When Ni2RbSe3 (space group R-3m) is calculated with DFT-r2SCAN, the valence-band separation Ev1 − Ev2 is 0.00 eV. When Na3Cs2Br5 (space group C2/m) is calculated with r2SCAN+rVV10 shifted to the HSE06 gap, the direct absorption onset at α = 1 μm⁻¹ is 5.37 eV, the calculated onset–gap separation (E_onset − E_gap) is 0.13 eV, the direct absorption onset at α = 10 μm⁻¹ is 6.32 eV, the α_dir(589 nm) is 0.00 per μm and the ideal solar conversion efficiency of a 0.5 micron thick PV cell without phonon-assisted absorption is 0.0 %. We ran DFT-r2SCAN on RaPtCm2O5 (space group P4/mbm) and found that its 5d-projected electron count per Pt site in the occupied bands is 8.3, its band center ε_5d − E_VBM of occupied Pt states is -2.53 eV, its occupation number n_6d per Cm atom is 1.2, its ε_6d − E_VBM (Cm, occupied states) is -3.41 eV, its occupation number n_5f per Cm atom is 7.1 and its ε_5f − E_VBM (Cm, occupied states) is -1.39 eV. When Sr6As3N (space group P21/c) is calculated with r2SCAN+rVV10, the mean Bader basin volume V_Bader of Sr is 22.0 Å³, the mean Bader basin volume V_Bader of As is 49.1 Å³ and the mean Bader basin volume V_Bader of N is 24.1 Å³. We ran DFT-r2SCAN on Ir2NiLa6 (space group P21/c) and found that its mean Bader charge on lanthanum atoms is 0.96 e, its mean Bader charge on nickel atoms is -1.46 e and its mean Bader charge on iridium atoms is -2.16 e. When NbHf5 (space group P-62m) is calculated with DFT-r2SCAN, the electron population outside the atomic regions per formula unit is 0.02. When Ga2Ni3Mn (space group P-3m1) (ε_biax = -0.75% in the (0001) plane) is calculated with SevenNet-0 (machine-learned potential), the strain energy is 1.211 meV atom⁻¹ and the mean in-plane normal stress in the tension-positive convention is -2.134 GPa. When Cd4HgSe5 (space group R3m) is calculated with r2SCAN+rVV10, the B/G ratio is 3.83, the longitudinal speed of sound is 3.45 km/s, the transverse speed of sound is 1.52 km/s, the mean sound speed is 1.72 km/s, the Debye temperature TD is 167 K and the minimum lattice thermal conductivity is 0.39 W m⁻¹ K⁻¹. When a Li substitutional on Mg (LiMg) in ZnMgS2 (space group Pmc21) (in the growth regime where the defect forms most readily) is calculated with r2SCAN with HSE06 band edges, the E_f(q = +1, EF = E_VBM) is 1.02 eV, the E_f(q = 0, EF = E_VBM) is 1.15 eV and the E_f(q = -1, EF = E_VBM) is 1.95 eV. We ran DFT-PBEsol on rh-indium(III) oxide (-3% uniaxial deformation along [1-100]) and found that its average electron effective mass is 0.16 m0. As measured, unstrained In2O3 (cubic, Ia-3) has an electron mass of 0.3 m_e. We ran HSE06+D3(BJ) on C6N6O3 (space group P21) (+2.25% biaxial strain parallel to (001), zero out-of-plane strain) and found that its average electron effective mass is 2.60 m0. When In2AuBa6N (space group P21/c) is calculated with DFT-r2SCAN, the mean Bader charge on barium atoms is 1.14 e, the mean Bader charge on gold atoms is -1.18 e, the mean Bader charge on indium atoms is -1.89 e and the mean Bader charge on nitrogen atoms is -1.86 e.